Q: What does OFR2 give for ZrNH (space group P4₂22, tetragonal)?
A: The mean atomic volume is 11.0 Å^3/atom.